DFT results

| crystal | symmetry | method | result |
|---|---|---|---|
| Na2ZnSiO4 | Pna21 | r²SCAN | rms displacement of Na along the a axis at 298 K 0.130 Å; u_rms(Na) along b at 298 K 0.148 Å; rms thermal displacement of Na atoms parallel to c at 298 K 0.104 Å; rms displacement of Zn along the a axis at 298 K 0.094 Å; u_rms(Zn) along b at 298 K 0.092 Å; rms thermal displacement of Zn atoms parallel to c at 298 K 0.087 Å |
| orthorhombic N2 O3 Ti3 | #63 | r²SCAN | rms displacement of Ti along the a axis at 298 K 0.064 Å; u_rms(Ti) along b at 298 K 0.061 Å; rms thermal displacement of Ti atoms parallel to c at 298 K 0.065 Å; rms displacement of O along the a axis at 298 K 0.100 Å; u_rms(O) along b at 298 K 0.073 Å; rms thermal displacement of O atoms parallel to c at 298 K 0.067 Å |
| Ga2Se5 | I4/m | r2SCAN+rVV10 | rms thermal displacement of Ga atoms parallel to c at 298 K 0.085 Å; r.m.s. amplitude of thermal vibration of Ga transverse to the c-axis at T = 298 K 0.114 Å; rms thermal displacement of Se atoms parallel to c at 298 K 0.097 Å; r.m.s. amplitude of thermal vibration of Se transverse to the c-axis at T = 298 K 0.109 Å |
| orthorhombic Fe1 Ga1 Mg1 O4 | #74 | r2SCAN+U | rms displacement of Mg along the a axis at 298 K 0.071 Å; u_rms(Mg) along b at 298 K 0.069 Å; rms thermal displacement of Mg atoms parallel to c at 298 K 0.069 Å; rms displacement of Fe along the a axis at 298 K 0.062 Å; u_rms(Fe) along b at 298 K 0.068 Å; rms thermal displacement of Fe atoms parallel to c at 298 K 0.066 Å |
| hexagonal Ba2 O1 Sb2 Zn2 | #194 | r2SCAN+rVV10 | rms thermal displacement of O atoms parallel to c at 298 K 0.089 Å; r.m.s. amplitude of thermal vibration of O transverse to the c-axis at T = 298 K 0.103 Å |
| alpha-potassium octahydridotriborate | - | r²SCAN | rms displacement of K along the a axis at 298 K 0.213 Å; u_rms(K) along b at 298 K 0.170 Å; rms thermal displacement of K atoms parallel to c at 298 K 0.224 Å; rms displacement of B along the a axis at 298 K 0.195 Å; u_rms(B) along b at 298 K 0.175 Å; rms thermal displacement of B atoms parallel to c at 298 K 0.183 Å |
| hexagonal Ru7 W1 | #187 | r²SCAN | rms thermal displacement of W atoms parallel to c at 298 K 0.052 Å; r.m.s. amplitude of thermal vibration of W transverse to the c-axis at T = 298 K 0.048 Å; rms thermal displacement of Ru atoms parallel to c at 298 K 0.051 Å; r.m.s. amplitude of thermal vibration of Ru transverse to the c-axis at T = 298 K 0.049 Å |
| monoclinic chromous bromide | #12 | r2SCAN+U+rVV10 | rms displacement of Cr along the a axis at 298 K 0.155 Å; u_rms(Cr) along b at 298 K 0.108 Å; rms thermal displacement of Cr atoms parallel to c at 298 K 0.161 Å; rms displacement of Br along the a axis at 298 K 0.151 Å; u_rms(Br) along b at 298 K 0.118 Å; rms thermal displacement of Br atoms parallel to c at 298 K 0.146 Å |
| Cs4Mn2PdF12 | I41/amd | r2SCAN+U | rms thermal displacement of Cs atoms parallel to c at 298 K 0.152 Å; r.m.s. amplitude of thermal vibration of Cs transverse to the c-axis at T = 298 K 0.133 Å; rms thermal displacement of Mn atoms parallel to c at 298 K 0.120 Å; r.m.s. amplitude of thermal vibration of Mn transverse to the c-axis at T = 298 K 0.116 Å; rms thermal displacement of Pd atoms parallel to c at 298 K 0.110 Å; r.m.s. amplitude of thermal vibration of Pd transverse to the c-axis at T = 298 K 0.096 Å |
| orthorhombic O4 Pt1 Zn2 | #74 | r²SCAN | rms displacement of Zn along the a axis at 298 K 0.084 Å; u_rms(Zn) along b at 298 K 0.073 Å; rms thermal displacement of Zn atoms parallel to c at 298 K 0.080 Å; rms displacement of Pt along the a axis at 298 K 0.059 Å; u_rms(Pt) along b at 298 K 0.048 Å; rms thermal displacement of Pt atoms parallel to c at 298 K 0.055 Å |
| Na2MgCl4 | Pbam | r²SCAN | rms displacement of Cl along the a axis at 298 K 0.126 Å; u_rms(Cl) along b at 298 K 0.132 Å; rms thermal displacement of Cl atoms parallel to c at 298 K 0.124 Å |
| tetragonal Ga1 Mg1 O4 Rh1 | #91 | r²SCAN | rms thermal displacement of O atoms parallel to c at 298 K 0.068 Å; r.m.s. amplitude of thermal vibration of O transverse to the c-axis at T = 298 K 0.068 Å |
| CuMg14AlO16 | Pmmm | r²SCAN | rms displacement of Cu along the a axis at 298 K 0.085 Å; u_rms(Cu) along b at 298 K 0.095 Å; rms thermal displacement of Cu atoms parallel to c at 298 K 0.110 Å; rms displacement of Mg along the a axis at 298 K 0.063 Å; u_rms(Mg) along b at 298 K 0.065 Å; rms thermal displacement of Mg atoms parallel to c at 298 K 0.065 Å |
| MnPdO4 | C2/m | r2SCAN+U+rVV10 | rms displacement of Mn along the a axis at 298 K 0.089 Å; u_rms(Mn) along b at 298 K 0.055 Å; rms thermal displacement of Mn atoms parallel to c at 298 K 0.055 Å; rms displacement of Pd along the a axis at 298 K 0.086 Å; u_rms(Pd) along b at 298 K 0.051 Å; rms thermal displacement of Pd atoms parallel to c at 298 K 0.051 Å |
| monoclinic Ba1 F2 Mn1 O4 P1 | #14 | r2SCAN+U | rms displacement of F along the a axis at 298 K 0.117 Å; u_rms(F) along b at 298 K 0.106 Å; rms thermal displacement of F atoms parallel to c at 298 K 0.114 Å |
| 2H-silver aluminium oxide | - | r²SCAN | rms thermal displacement of Ag atoms parallel to c at 298 K 0.062 Å; r.m.s. amplitude of thermal vibration of Ag transverse to the c-axis at T = 298 K 0.083 Å; rms thermal displacement of Al atoms parallel to c at 298 K 0.066 Å; r.m.s. amplitude of thermal vibration of Al transverse to the c-axis at T = 298 K 0.059 Å; rms thermal displacement of O atoms parallel to c at 298 K 0.065 Å; r.m.s. amplitude of thermal vibration of O transverse to the c-axis at T = 298 K 0.067 Å |